DFT results

Crystal; Space group; Functional; Remark; ScZr₃N–ScHf₃N mixing energy (Cmcm endmembers as reference) [meV/atom]
ScHf₂ZrN; Cmcm; revTPSS; doubtful: it includes the strain energy of another functional's geometry; -15.10